DFT results

| compound | symmetry | system | theory | remark | result |
|---|---|---|---|---|---|
| C15H8Br2N2 | P-1 | - | r2SCAN+rVV10 | - | mean net atomic charge of C from Bader analysis 0.12 e; mean net atomic charge of H from Bader analysis 0.09 e; mean net atomic charge of N from Bader analysis -1.14 e; mean net atomic charge of Br from Bader analysis -0.07 e |
| K2CdO2 | Pbcn | K-on-Cd antisite | r2SCAN with HSE06 band edges | further charges may be stable | trap level E_t − E_v (0/-) 1.29 eV; trap depth E_c − E_t (0/-) 1.44 eV |